Simulation summary

Formula & Space group & System & Method & Remark & net spin moment [μ_B/atom] \\
\hline
GaFe$_{8}$P$_{4}$ & I4/m & - & GGA-PBEsol & - & 0.71 \\
NiPd$_{5}$ & C2/m & using the Pd$_{5}$Au cell parameters & GGA-PBEsol & - & 0.46 \\
Hg$_{5}$Te$_{4}$S & P3m1 & - & r²SCAN+rVV10 & - & 0.00 \\
δ-Gd$_{2}$Si$_{2}$O$_{7}$ & Pnma & - & r2SCAN meta-GGA & - & 0.00 \\
InMnF$_{3}$ & P$\bar{1}$ & - & r²SCAN+U+rVV10 & - & 0.00 \\
Zn$_{2}$AcCa & Fm$\bar{3}$m & - & r2SCAN meta-GGA & - & 0.00 \\
NiCu$_{2}$Pt$_{6}$Co$_{3}$ & C2/m & - & r2SCAN meta-GGA & - & 0.65 \\
Rb3Pu3SbSe8 & R-3m & - & r²SCAN+rVV10 & - & 0.93 \\
MnCu$_{3}$Cs$_{2}$F$_{12}$ & R$\bar{3}$m & - & r²SCAN+U & - & 0.00 \\
MnCo2Al4 & P4/mmm & - & MVS & not the ground state & 0.47 \\
NiScAs & F$\bar{4}$3m & - & r²SCANh & - & 0.00 \\
Cu$_{2}$VO$_{5}$H & P2$_{1}$2$_{1}$2$_{1}$ & - & r²SCAN+U & - & 0.00 \\
Pt$_{2}$Ni$_{3}$Fe$_{3}$ & Pmmm & - & r2SCAN meta-GGA & - & 1.57 \\
BaSiSb$_{2}$ & I$\bar{4}$2d & - & HSE06+D3 & - & 0.00 \\
MnNi5 & Cmmm & on the lattice of TaNi5 & HISS & - & 1.32 \\
InCo & P6/mmm & - & revTPSS & - & 0.00 \\